First-principles data

* L21 YAu2In: r²SCAN volume of the conventional unit cell 335.9 Å³, number of formula units Z 4
* Na5GaGe2 (Ibam): r²SCAN unit cell volume (32 atoms) 704.0 Å³, volume per atom 22.00 Å³
* LaYbH2O4 (Pm): r2SCAN+rVV10 cell volume (8 atoms) 92.83 Å³
* Ca2Ir3O8 (R-3m): r²SCAN unit cell volume (hexagonal axes, Z = 3) 508.2 Å³
* rutile HfO2 (P42/mnm): GGA-PBEsol volume of the conventional unit cell 74.02 Å³, number of formula units Z 2
* LaPtNiZn (R3m): GGA-PBEsol unit cell volume (hexagonal axes, Z = 3) 227.8 Å³
* Ba2TiSnO6 (P4/mmm): rigid-ion Morse (force field) cell volume V (Z = 1) 134.4 Å³
* RbSbBr2F2 (P21/m): r²SCAN conventional cell volume 337.8 Å³, number of atoms in the cell 12
* ordered NiGe0.25Si0.75 (R3): MACE-MPA-0 (machine-learned potential) cell volume (hexagonal axes) 279.7 Å³, number of atoms in the cell 24
* CrAs2O7 (C2/c): r2SCAN+U unit cell volume 371.2 Å³, number of formula units Z 4
* CoNi2 (Immm): GGA-PBEsol unit-cell volume 62.30 Å³, number of atoms in the cell 6
* V2MnCo2NiSb3 (Imm2): r²SCAN conventional cell volume (Z = 2) 296.5 Å³, volume per atom 16.47 Å³